When Hf3NbO (space group Pm-3m, no. 221) is calculated with DFT-r2SCAN, the nearest neighbours (Hf–O) is 2.22 Å and the nearest neighbours (Hf–Nb) is 3.14 Å.
When the (100) face of MgHfZn (space group P4/nmm, no. 129) (thickness t = 6.4 Å) is calculated with DFT-PBEsol, the surface energy is 1.48 J/m2.
When Tl3UTe4 (space group P2/c, no. 13) is calculated with r²SCAN+rVV10, the volume is 35.9 Å³/atom.
We ran DFT-r2SCAN on Pd31Si12 (space group P321, no. 150) and found that its formation energy is -0.58 eV/atom.
We ran DFT-r2SCAN on K3LiSi4 (space group P2_1/c, no. 14) and found that its theoretical band gap is 1.74 eV.
We ran DFT-r2SCAN on LaMnCuC (space group P4/nmm, no. 129) and found that its elastic constant (C11) is 163 GPa, its elastic constant (C12) is 73.8 GPa, its elastic constant (C13) is 50.6 GPa, its elastic constant (C33) is 174 GPa, its elastic constant (C44) is 19.4 GPa and its elastic constant (C66) is 77.1 GPa.
When beta-Sn (space group I41/amd) (+1.6% biaxial strain in the (100) plane, other dimensions held) is calculated with DFT-r2SCAN, the lowest optical phonon at the zone centre (negative if imaginary) is 47.90 cm⁻¹.
When the (001) face of Sc6C2NS3 (space group C2/m, no. 12) (half a layer of S termination above 3 Sc) is calculated with DFT-r2SCAN, the tensile surface stress averaged over directions is 0.6 N/m.
We ran DFT-r2SCAN on CsAlF4 (space group P-62m, no. 189) (T/K = 300) and found that its median speed (heat carriers along the worst direction) is 1.7 km/s and its median lifetime (heat carriers along the worst direction) is 8.4 ps.
We ran DFT-PBEsol on In3BP4 (space group R3m) and found that its volume is 21.9 Å³/atom.
We ran DFT-r2SCAN on Sc3Co2ZnIn3 (space group P-6, no. 174) and found that its quadrupole coupling size (Zn) is 14.9 MHz, its highest NQR line (Zn) is 4.48 MHz, its field gradient Vzz (In) is 5.94 ×10²¹ V/m², its field gradient's asymmetry (In) is 0.76, its quadrupole coupling size (In) is 111 MHz and its highest NQR line (In) is 17.6 MHz.
When MgSnBr6 (space group R-3, no. 148) (+3% equibiaxial strain in (0001), other strain components zero) is calculated with r²SCAN+D3(BJ), the lowest optical phonon at the zone centre (negative if imaginary) is 54.39 cm⁻¹, the mean electronic relative permittivity is 4.374 and the long-wavelength refractive index (mean over directions) is 2.091.
When NH4TlCl3 (space group P1, no. 1) is calculated with r²SCAN+rVV10, the theoretical band gap is 2.25 eV.
When LuTaC2 (space group R-3m, no. 166) is calculated with DFT-r2SCAN, the density is 12.68 g/cm³, the energy above competing phases is -97 meV/atom, the cohesive energy is 7.63 eV/atom and the states at Fermi level is 0.13 per eV per atom.
When Ho2CF2 (space group P-3m1) is calculated with DFT-r2SCAN, the strongest infrared line is 377 cm-1, the strongest infrared line's intensity is 2324 km/mol, the total infrared intensity is 5345 km/mol and the highest polar longitudinal frequency is 596 cm-1.
We ran DFT-r2SCAN on LiAg6Ni4O12 (space group P2/m, no. 10) and found that its volume is 11.2 Å³/atom.
We ran r²SCAN+rVV10 on C13H10BrN3O (space group P-1, no. 2) and found that its hole mass (at 16° from the normal to the bc plane) is 4.4 m_e and its hole mass (at 16° from b) is 7.9 m_e.
When amorphous Al59Sc41 oxynitride with 8% N is calculated with r²SCAN+rVV10 (remark: a learned potential made the glass), the density is 3.477 g/cm³, the Young's modulus is 154.742 GPa, the mean coordination of the cations is 5.061, the mean bond length is 1.961 Å and the formation energy is -3.302 eV/atom.
When Ti5Ru4Al (space group P4/mmm) is calculated with DFT-r2SCAN, the shear modulus is 100 GPa, the Young's modulus is 257 GPa, the Poisson ratio is 0.28, the density is 7.58 g/cm³, the hydrostatic bulk modulus is 196 GPa and the universal anisotropy index is 0.17.
We ran DFT-r2SCAN on Cs2CuAl3F12 (space group R-3m, no. 166) and found that its electron density of states mass is 0.54 m_e, its effective density of conduction states at 300 K is 9.9e+18 per cm³, its distance to the next conduction band is 2.23 eV and its distance to the next valence band is 0.00 eV.
We ran DFT-r2SCAN on Zn2GeSiAs4 (space group I-4, no. 82) and found that its mean phonon frequency (Zn) is 152 cm-1, its mean phonon frequency (Ge) is 193 cm-1, its mean phonon frequency (Si) is 339 cm-1 and its mean phonon frequency (As) is 183 cm-1.
We ran r²SCAN + spin-orbit coupling on BaCaTe2 (space group R-3m, no. 166) and found that its undoped conductivity over relaxation time (900 K) is 0.00046 ×10¹⁸ per Ω m s.
We ran DFT-r2SCAN on Co2Si3 (space group P-4c2, no. 116) and found that its log moment slope with log volume is 6.27 and its hydrostatic bulk modulus is 175 GPa.
We ran r²SCAN+rVV10 on C4H14Al2N2O10P2 (space group P2_1/c, no. 14) and found that its rms displacement at 298 K (P, a) is 0.093 Å, its rms displacement at 298 K (P, b) is 0.079 Å, its rms displacement at 298 K (P, c) is 0.079 Å, its rms displacement at 298 K (O, a) is 0.124 Å, its rms displacement at 298 K (O, b) is 0.101 Å and its rms displacement at 298 K (O, c) is 0.105 Å.
We ran r²SCAN+U on PdCrSbO6 (space group P4_2nm, no. 102) and found that its sizes of spin moments (with spin-orbit coupling, Cr) is 2.38 μB.
When the (100) face of CoNi2Zn (space group I4/mmm, no. 139) (thickness t = 5.3 Å) is calculated with DFT-PBEsol, the magnetic moment is 0.64 μB/atom.
We ran DFT-r2SCAN on Y2TiPt3Ga4 (space group P-4m2, no. 115) and found that its absorption of a small sphere in water (400 to 700 nm) is 22 μm²/μm³ and its absorption of a small sphere in water (700 to 1350 nm) is 5.3 μm²/μm³.
When Hf3Ta7C6 (space group Pm, no. 6) is calculated with DFT-r2SCAN, the shear modulus is 157 GPa and the Young's modulus is 390 GPa.
When Ca8AgSn2 (space group C2/m, no. 12) is calculated with DFT-r2SCAN, the field gradient Vzz (Ag) is 2.36 ×10²¹ V/m², the field gradient's asymmetry (Ag) is 0.97, the field gradient Vzz (Sn) is 4.72 ×10²¹ V/m² and the field gradient's asymmetry (Sn) is 0.99.
We ran DFT-r2SCAN on GaMo4S8 (space group F-43m) and found that its electron density of states mass is 3.6 m_e, its effective density of conduction states at 300 K is 1.7e+20 per cm³, its distance to the next conduction band of its spin is 1.18 eV, its distance to the conduction bottom of the other spin is 1.03 eV, its hole mass is 5.1 m_e and its hole density of states mass is 5.7 m_e.
We ran DFT-r2SCAN on LaYO2Se (space group P21/m) (remark: without LO-TO splitting) and found that its highest zone-center phonon is 501 cm-1.
When an As monovacancy (V_As) in Mg2Si2AsP3 (space group C2, no. 5) is calculated with r²SCAN with HSE06 band edges, the unpaired electrons (charge +3) is 0.00, the unpaired electrons (charge +2) is 1, the unpaired electrons (charge +1) is 0.00, the unpaired electrons (charge 0) is 1 and the unpaired electrons (charge -1) is 0.00.